First-principles data

C24H22K2O12P4 (P-1) was studied in r²SCAN+rVV10, where its cell volume (Z = 1) equals 647.0 Å³. ZnBaGeSe4 (No. 40) was studied in DFT (r2SCAN), where its volume of the unit cell equals 821.5 Å³, its number of atoms in the cell equals 28 and its volume per atom equals 29.34 Å³. Within RPBE, Ni2GeSi (No. 11) is found to have a unit cell volume of 107.2 Å³ and a number of formula units Z of 2. stannite-type AZTS was studied in optB86b-vdW, where its volume of the unit cell (Z = 2) equals 366.2 Å³. Within DFT (r2SCAN), Ca2IrPdZn (Cm) is found to have a conventional cell volume (Z = 2) of 205.8 Å³. Ni3TeO6 (R3) was studied in DFT (r2SCAN), where its unit cell volume (hexagonal axes, Z = 3) equals 310.2 Å³ and its volume per atom equals 10.34 Å³. Ta2Ti3C4 (No. 12) was studied in SevenNet-l3i5 (machine-learned potential), where its unit cell volume equals 209.5 Å³, its number of formula units Z equals 2 and its volume per atom equals 11.64 Å³. SnInTa6 (No. 200) was studied in vdW-DF3-opt2, where its conventional cell volume (8 atoms) equals 147.4 Å³ and its volume per atom equals 18.43 Å³. Ca6LaSr3Ba2 (No. 107) was studied in PET-OMat-S (machine-learned potential), where its unit cell volume (24 atoms) equals 1148 Å³. Within hybrid DFT (HSE06), ZnBeSiO4 (I212121) is found to have a unit cell volume (Z = 4) of 268.5 Å³. Within PBE+D4, AuInO (No. 67) is found to have a cell volume of 243.3 Å³, a number of atoms in the cell of 12 and a volume per atom of 20.28 Å³. Within DFT-PBEsol, RbCsCl2 (No. 123) is found to have a unit-cell volume of 153.4 Å³ and a number of formula units Z of 1. Within DFT (LDA), ordered Ga0.5Al0.5P0.75As0.25 (No. 38) is found to have a unit cell volume (16 atoms) of 327.1 Å³. Within PET-MAD-S 1.6 (machine-learned potential), Si3C2Ge (Imm2) is found to have a unit cell volume of 156.8 Å³ and a number of atoms in the cell of 12. Fe10Ta7HfSb8 (No. 160) was studied in DFT (r2SCAN), where its volume of the unit cell (hexagonal axes) equals 1292 Å³ and its number of atoms in the cell equals 78. Nb (Im-3m) was studied in DFT-PBE, where its unit-cell volume (2 atoms) equals 36.05 Å³. Within r²SCAN+rVV10, Mg6O7H2 (No. 166) is found to have a unit cell volume (hexagonal axes) of 391.5 Å³, a number of formula units Z of 3 and a volume per atom of 8.700 Å³. orthorhombic perovskite lanthanum scandium oxide was studied in r²SCAN+rVV10, where its conventional cell volume (Z = 4) equals 264.2 Å³ and its volume per atom equals 13.21 Å³. Within SCAN, GaNb4S8 (F-43m) is found to have a conventional cell volume of 1006 Å³, a number of formula units Z of 4 and a volume per atom of 19.35 Å³. Within DFT-PBEsol, TlAgSe2O8 (No. 12) is found to have a cell volume of 364.4 Å³ and a number of atoms in the cell of 24. Within PBE0-1/3, SSe2 (No. 92) is found to have a unit-cell volume (12 atoms) of 313.6 Å³. Within DFT (LDA), NbCu2Si (No. 63) is found to have a volume of the unit cell of 205.3 Å³ and a number of atoms in the cell of 16. PtPdNi2SiGe3 (Pm) was studied in DFT-PBEsol, where its unit cell volume equals 114.2 Å³ and its number of atoms in the cell equals 8. MnSiO3 (manganese(II) metasilicate) (No. 15) was studied in r²SCAN+U+rVV10, where its unit cell volume equals 455.6 Å³, its number of formula units Z equals 8 and its volume per atom equals 11.39 Å³. Within EAM (force field), ZrTaWMo (Pm) is found to have a cell volume V (4 atoms) of 70.62 Å³. Within PBE+D3(BJ), PbSiP2 (No. 160) is found to have a unit cell volume (hexagonal axes) of 304.8 Å³ and a number of formula units Z of 3. CoSb3(PO4)6 (P1) was studied in r²SCAN+U, where its conventional cell volume equals 441.7 Å³ and its number of formula units Z equals 1. Within revPBE, Ge (germanium) is found to have a unit cell volume (8 atoms) of 194.8 Å³ and a volume per atom of 24.36 Å³. YRbO2 (No. 194) was studied in DFT-PBEsol, where its volume of the conventional unit cell (8 atoms) equals 133.1 Å³. Within DFT (r2SCAN), V2Ta3N5 (No. 187) is found to have a unit cell volume of 99.42 Å³ and a number of formula units Z of 1. Within EAM (force field), NiFe7 (No. 65) is found to have a unit cell volume (16 atoms) of 184.8 Å³ and a volume per atom of 11.55 Å³. Within DFT-PBE, Os6V7C8 (No. 175) is found to have a cell volume V of 215.9 Å³, a number of atoms in the cell of 21 and a volume per atom of 10.28 Å³.